Simulation summary

- AlB3Sb3As [Pm]: r2SCAN mean distance from B to its 4 nearest neighbours 2.280 Å